Calculated properties

Measurements on Al (Fm-3m) find an electron–phonon coupling constant of 0.38 (by McMillan's formula). DFT (PBEsol) predicts that Al (Fm-3m) has an electron-phonon mass enhancement parameter λ of 0.407 and a mean free path of electrons at 300 K of 23.05 nm.
DFT (PBEsol) gives rock-salt LaS (Fm-3m) (remark: doubtful: the k-mesh, or the interpolation on it, may be too coarse) an electron-phonon mass enhancement parameter λ of 0.349.
DFT (PBEsol) predicts that TiRu2Al (Fm-3m) (on the lattice of TiNi2Al) has an electron-phonon mass enhancement parameter λ of 0.436 and a mean free path of electrons at 300 K of 5.330 nm.
r2SCAN meta-GGA predicts that B2 HfRu (Pm-3m) has an electron-phonon mass enhancement parameter λ of 0.103 and a mean free path of electrons at 300 K of 52.19 nm.
DFT (PBEsol) predicts that AuCu3-type YIn3 (Pm-3m) (at 2 GPa) has an electron-phonon mass enhancement parameter λ of 0.425 and a mean free path of electrons at 300 K of 10.44 nm.
DFT (PBEsol) gives MoPt (Pmma, No. 51) (biaxial ε∥ = +1.5%, (010) plane) an electron-phonon mass enhancement parameter λ of 0.541 and a mean free path of electrons at 300 K of 5.398 nm.
r2SCAN meta-GGA gives fluorite-type niobium dihydride (Fm-3m, No. 225) an electron-phonon mass enhancement parameter λ of 0.456 and a mean free path of electrons at 300 K of 6.667 nm.
In experiments on Ti (hcp, P63/mmc), the electron–phonon coupling constant is 0.38. r2SCAN meta-GGA predicts that fcc titanium has an electron-phonon mass enhancement parameter λ of 1.121 and a mean free path of electrons at 300 K of 1.704 nm.
DFT (PBEsol) predicts that rocksalt zirconium monoboride has an electron-phonon mass enhancement parameter λ of 0.447 and a mean free path of electrons at 300 K of 7.659 nm.
DFT (PBEsol) predicts that Ta3TiC4 (Cmmm, No. 65) has an electron-phonon mass enhancement parameter λ of 0.624 and a mean free path of electrons at 300 K of 5.718 nm.
Experiment gives unstrained Ga (Cmce) an electron–phonon coupling constant of 0.4. DFT (PBEsol) predicts that Ga (gallium) (Cmce, No. 64) (uniaxially strained by -0.5% along [100]) has an electron-phonon mass enhancement parameter λ of 0.425 and a mean free path of electrons at 300 K of 13.12 nm.
r2SCAN meta-GGA gives fluorite-type PtGa2 (Fm-3m) an electron-phonon mass enhancement parameter λ of 0.688 and a mean free path of electrons at 300 K of 8.001 nm.